Simulation summary

CeZr2CN2 in C2/m was studied in PBEsol, where its volume of the unit cell equals 318.2 Å³ and its number of formula units Z equals 4.
Within optB88-vdW, 2H-SnS2 in P-3m1 is found to have a cell volume V (3 atoms) of 70.86 Å³ and a volume per atom of 23.62 Å³.
EuPtAl2 in Cmcm was studied in PBEsol, where its unit-cell volume equals 320.1 Å³ and its number of formula units Z equals 4.
Within PET-OMat-S (machine-learned potential), rock-salt cadmium selenide is found to have a unit cell volume (8 atoms) of 190.0 Å³.
K4Ca(CN2)3 in Im-3m was studied in r2SCAN, where its unit cell volume (Z = 2) equals 444.6 Å³.
Within r2SCAN, TiRhCuSn in F-43m is found to have a unit cell volume of 245.4 Å³ and a number of atoms in the cell of 16.
sulphur in Pbam was studied in PBE+D3(BJ), where its unit cell volume equals 81.14 Å³, its number of atoms in the cell equals 4 and its volume per atom equals 20.29 Å³.
CuAu3InSb in R3m was studied in PBEsol, where its unit-cell volume (hexagonal axes) equals 337.1 Å³, its number of formula units Z equals 3 and its volume per atom equals 18.73 Å³.